First-principles data

Compound	Symmetry	Theory	Result
Rb2NiBr2Cl4	I4/mmm	r²SCAN+U+rVV10	electric field gradient (EFG) V_zz at rubidium nuclei 0.46 ×10²¹ V/m²; η_Q(Rb) 0.00; size of the Rb NMR quadrupolar coupling C_Q 1.49 MHz; highest-frequency Rb NQR line 0.746 MHz; electric field gradient (EFG) V_zz at nickel nuclei -1.22 ×10²¹ V/m²; η_Q(Ni) 0.00
tetragonal RbGa(NH2)4	P4/n	r²SCAN+rVV10	electric field gradient (EFG) V_zz at rubidium nuclei -0.138 ×10²¹ V/m²; η_Q(Rb) 0.00; size of the Rb NMR quadrupolar coupling C_Q 0.446 MHz; highest-frequency Rb NQR line 0.223 MHz; electric field gradient (EFG) V_zz at gallium nuclei -1.53 ×10²¹ V/m²; η_Q(Ga) 0.00